DFT results

According to r2SCAN, Li4Y3PuSe8 in R-3m has an E_hull of 1 meV per atom, an atomization energy per atom of 4.54 eV per atom, a mass density of 5.16 g/cm3 and an E_form (SOC) of -1.903 eV per atom.

At the r2SCAN+U+rVV10 level, VO(SeO3)·H2O in P-1 shows an E_hull of 8 meV per atom and a mass density of 3.66 g/cm3. Experiment gives VOSeO3(H2O) (triclinic) a density of 3.506 g/cm³.